{"formula": "Y₃MnO₇", "sg": "No. 20", "xc": "r²SCAN, with HSE06's ε∞", "largest coupling of a longitudinal thickness vibration [%]": 0.0, "largest longitudinal piezoelectric voltage coefficient [mV m/N]": 4.1, "largest harvesting figure e31,f²/ε [GPa]": 0.1, "largest coupling of a shear thickness vibration [%]": 0.1}
{"formula": "Mg₃WN₄", "sg": "No. 31", "xc": "DFT-r2SCAN", "largest coupling of a longitudinal thickness vibration [%]": 11.0, "largest longitudinal piezoelectric strain coefficient [pC/N]": 14.4, "largest longitudinal piezoelectric stress coefficient [C/m²]": 1.33, "largest transverse coefficient e31,f of a clamped film [C/m²]": 1.26, "largest longitudinal piezoelectric voltage coefficient [mV m/N]": 127.9, "largest harvesting figure e31,f²/ε [GPa]": 16.1}